When As₂Se₃ (space group P1̄) (T = 300 K) is calculated with r²SCAN+rVV10, the lattice thermal conductivity along the a axis within a single 100 nm grain is 0.96 W m-1 K-1, the b-axis lattice thermal conductivity of a single 100 nm grain is 0.73 W m-1 K-1 and the κ_L along c in a single 100 nm grain is 0.41 W m-1 K-1.
When As₅B₄Sc (space group I4̄) is calculated with PET-MAD-S 1.6+D3(BJ) (machine-learned potential), the wavenumber of the lowest-lying optical phonon at the Brillouin zone centre (negative if imaginary) is 74.91 cm^-1.